According to HSE06 hybrid DFT, orthorhombic strontium calcium tin hydride Sr₂CaSnH₂ in No. 63 has a calculated band gap of 0.71 eV.

According to PET-MAD-S 1.6 (machine-learned potential), tetragonal magnesium molybdenum oxide MgMoO₄ in No. 88 has an elastic constant C11 of 198.7 GPa, an elastic constant C12 of 118.3 GPa, an elastic constant C13 of 73.39 GPa, an elastic constant C33 of 112.3 GPa and an elastic constant C44 of 16.26 GPa.

According to r2SCAN meta-GGA, orthorhombic Ta-Au-Zn compound TaAuZn₂ in No. 65 has a bulk modulus of 153 GPa.

At the r2SCAN shifted to the HSE06 gap level, rhombohedral SrZr₄As₆O₂₄ in No. 148 shows an onset of direct absorption at 1 per μm of 6.43 eV, a calculated onset above band gap of 0.03 eV, an onset of direct absorption at 10 per μm of 6.87 eV, a direct absorption at 589 nm of 0.00 per μm and an efficiency of an ideal solar cell 0.5 μm thick by direct absorption of 0.0 %.